Simulation summary

crystal, symmetry, case, theory, remark, result
LiCl3, P2_1/m, -, r2SCAN+rVV10 shifted to the HSE06 gap, -, "absorption threshold for vertical transitions at α = 1 μm⁻¹ 3.56 eV; calculated absorption onset relative to the band gap 0.03 eV; absorption threshold for vertical transitions at α = 10 μm⁻¹ 4.22 eV; direct contribution to the absorption coefficient at 589 nm 0.00 per μm; ideal solar cell efficiency η (thickness L = 0.5 μm, direct absorption) 1.0 %"
monoclinic GeP, C2/m, at 300 K, r2SCAN+rVV10, -, frequency ω at which the normalized cumulative κ_L of 100 nm grains reaches 50% 91 cm⁻¹; frequency ω at which the normalized cumulative κ_L of 100 nm grains reaches 90% 153 cm⁻¹
FeNbF6, P-1, -, r2SCAN+U and HSE06, -, ε_inf 2.39; ionic dielectric constant 4.03; optical refractive index 1.55; birefringence magnitude 0.037; reflectance R (hν < E_g) 0.046; electronic polarizability volume 8.62 Å³ per formula unit
ScF3(100) deposited on BiOCl(001), -, -, r2SCAN+rVV10, -, separation work 0.428 J/m²; minimum distance across the interface d_min 2.52 angstrom; interfacial dipole 1.10 eV
Ag5VO4F2, Amm2, negative charge carriers (e⁻), r2SCAN + spin-orbit coupling, "The undoped crystal's own electrons and holes change the coefficient by 10 μV/K or more up to 10¹⁸ per cm³ at 900 K, and the second set's often at heavier doping and lower temperature too. Those values hang on the gap, and on giving electrons and holes the same relaxation time. r2SCAN usually makes a gap too narrow. HSE06 gives these bands a gap of 1.97 eV", thermopower S with 1e+18 carriers/cm³ at 600 K -638 μV/K; thermopower S with 1e+19 carriers/cm³ at 600 K -440 μV/K; thermopower S with 1e+20 carriers/cm³ at 600 K -245 μV/K; thermopower S with 1e+21 carriers/cm³ at 600 K -77 μV/K
NaSr2CsCl6, R3, -, HSE06+BSE, -, binding energy E_bind of the lowest momentum-direct exciton 0.881 eV; 589 nm refractive index with excitonic contributions included 1.725
MgIr3Al2, P4/mmm, -, r2SCAN, -, avg. Bader vol. (Mg) 4.7 Å3; avg. Bader vol. (Ir) 23.2 Å3; avg. Bader vol. (Al) 4.2 Å3
Ca3MgPa2N6, C2/m, -, r2SCAN, -, shortest Pa–N bond length 2.15 angstrom; shortest Mg–N bond length 2.33 angstrom; shortest Ca–N bond length 2.44 angstrom
Ti2Rh2Co3Ni, Fmmm, -1.2% uniaxial strain along [001], r2SCAN, -, average DOS within approximately ±0.2 eV of the Fermi level 0.903 states/eV per atom; energy difference ΔE with respect to the unstrained lattice 1.271 meV per atom; uniaxial tensile stress (negative in compression) -2.849 GPa
IrSe2, Pnma, -, r2SCAN + spin-orbit coupling, "The undoped crystal's own electrons and holes change the coefficient by 10 μV/K or more up to 10²¹ per cm³ at 300 K, up to 10²¹ at 600 K and up to 10²¹ at 900 K, and the second set's often at heavier doping and lower temperature too. Those values hang on the overlap, and on giving electrons and holes the same relaxation time. r2SCAN can close a real gap. HSE06 gives these bands no gap", intrinsic σ/τ along c at 300 K 15 ×10¹⁸ per Ω m s; intrinsic σ/τ along c at 600 K 18 ×10¹⁸ per Ω m s; intrinsic σ/τ along c at 900 K 23 ×10¹⁸ per Ω m s
Pt3CuSn, C2/c, -, r2SCAN, -, G 51.6 GPa; Young's modulus of elasticity 143 GPa; Poisson's ratio (μ) 0.38; density ρ 16.4 g/cm3; incompressibility K 202 GPa; universal anisotropy index A^U 1.1
ZrSnO4, P2/c, -, PBEsol, -, calculated minimum direct band gap 3.57 eV